crystal & space group & case & functional & result \\
\hline
HfSnSe$_4$ & P-1 & - & rMS-RPBEl & near-Fermi-level density of states (DOS, window half-width ≈ 0.4 eV) 0.275 states/eV per atom \\
Na2CrO4 & Cmcm & holes & HSE06 + spin-orbit coupling & thermoelectric power at 900 K and a carrier density of 1e+18 cm⁻³ 834 μV/K; thermoelectric power at 900 K and a carrier density of 1e+19 cm⁻³ 636 μV/K; thermoelectric power at 900 K and a carrier density of 1e+20 cm⁻³ 438 μV/K; thermoelectric power at 900 K and a carrier density of 1e+21 cm⁻³ 244 μV/K \\